Q: What does HSE06 with spin–orbit coupling give for electrons in rhombohedral BiAsSe3 (space group R3m)?
A: The Seebeck coefficient at room temperature and a carrier concentration of 1e+18 cm⁻³ is -296 μV/K, the Seebeck coefficient at room temperature and a carrier concentration of 1e+19 cm⁻³ is -122 μV/K and the Seebeck coefficient at room temperature and a carrier concentration of 1e+20 cm⁻³ is -51 μV/K.

Q: What does DFT-PBEsol give for Pb4Fe3O8Br (space group P4/mmm) (at 3 GPa)?
A: The total magnetic moment per atom is 0.70 μB per atom.

Q: What does DFT-r2SCAN give for CuPt-ordered GaAlAs2 (space group R3m)?
A: The highest thickness-shear piezoelectric coupling K² is 0.4 %, the maximum e_31,f is 0.16 C/m2 and the highest figure of merit for piezoelectric energy harvesting is 0.2 GPa.

Q: What does r2SCAN shifted to the HSE06 gap with spin–orbit coupling give for hexagonal YRbTe2 (space group P63/mmc)?
A: The calculated excess of the optical onset over the energy gap is 0.92 eV, the direct absorption edge (α = 10 μm⁻¹) is 2.80 eV, the α_dir(589 nm) is 0.00 per μm and the photovoltaic efficiency limit of a 0.5 μm film from direct optical transitions is 5.4 %.

Task: estimate the r2SCAN+rVV10 result for Li4PmTm3Te8 (space group R-3m).
Answer: nearest-neighbour bond length d(Li–Te) 2.97 Å, nearest-neighbour bond length d(Tm–Te) 3.04 Å and nearest-neighbour bond length d(Pm–Te) 3.11 Å

Q: What does r2SCAN+rVV10 give for monoclinic WIrSe4 (space group Cm)?
A: The convex hull distance ΔE_hull is 101 meV atom⁻¹, the cohesive energy E_c is 4.88 eV per atom, the mass density is 8.86 g cm⁻³ and the formation energy per atom including spin-orbit coupling is -0.398 eV per atom.

Q: What does HSE12s give for cubic Cu4YMg (space group F-43m) (on the lattice of MgYCo4) (remark: without LO-TO splitting)?
A: The highest Γ-point phonon frequency is 206 cm^-1.

Q: What does DFT-r2SCAN give for tetragonal Al5Ir4Fe (space group P4/mmm) (remark: metallic, and in good metals electrons carry most of the heat)?
A: The bulk modulus divided by modulus of rigidity is 1.65, the longitudinal wave velocity is 5.98 km s⁻¹, the shear sound velocity is 3.46 km s⁻¹, the Debye-averaged speed of sound is 3.84 km s⁻¹, the θ_Debye is 487 K and the minimum lattice thermal conductivity κ_min is 1.3 W m⁻¹ K⁻¹.

Task: estimate the DFT-HSE06 result for tetragonal CdGe4Te5 (space group I4/mmm).
Answer: formation enthalpy -0.10 eV per atom

Task: estimate the r2SCAN+rVV10 result for AlSb(110) grown on rhombohedral LaAlO3(11-20).
Answer: interface separation energy 1.17 J/m2, shortest interfacial contact distance 1.79 Å and interfacial dipole shift 1.25 eV

Q: What does PBEsol with spin–orbit coupling give for hexagonal Al3Ta5C (space group P63/mcm)?
A: The Drude plasma frequency is 2.3 eV, the square root of the mean-square Fermi velocity is 0.29 ×10⁶ m/s, the sum of the spin-up and spin-down DOS at the Fermi energy is 0.38 per eV per atom, the electron–phonon coupling constant λ is 0.35, the transport electron-phonon coupling constant is 0.33 and the energy below which phonons contribute 50% of the transport coupling constant λ_tr is 14 meV.

Q: What does r2SCAN+rVV10 with HSE06 band edges give for a vacant W site (Va_W) in trigonal ordered W0.5Mo0.5S2 (space group P-3m1)?
A: The emission FWHM at room temperature for hole capture in charge state -2 is 0.16 eV.

Q: What does DFT-r2SCAN give for Li3CeY2S6 (space group C2/m)?
A: The convex hull distance ΔE_hull is 17 meV atom⁻¹, the cohesive energy E_c is 4.98 eV per atom and the mass density is 3.47 g cm⁻³.

Q: What does r2SCAN with HSE06 band edges give for F on S's site in BiGaIr2S6 (space group P21/m) (site 2e at 0.05 0.25 0.8, in the growth that favours it most)?
A: The formation energy ΔE_f with the Fermi level at the center of the bandgap is 1.39 eV.

Task: estimate the DFT-PBEsol result for a cubic AlCuRhSc(110) slab (space group F-43m) (13.1 Å film).
Answer: near-Fermi-level density of states (DOS, window half-width ≈ 0.2 eV) 0.592 states/eV per atom

Q: What does DFT-r2SCAN give for hexagonal La2O2Te (space group P63/mmc) (at 300 K)?
A: The phonon frequency below which 50% of the heat is carried for a grain size of 100 nm is 74 cm^-1 and the phonon frequency below which 90% of the heat is carried for a grain size of 100 nm is 122 cm^-1.